{"formula": "Pb3CdSe4", "sg": "Amm2", "case": "at 2 GPa", "xc": "rev-vdW-DF2", "remark": "doubtful", "extinction coefficient at 589 nm": 2.367}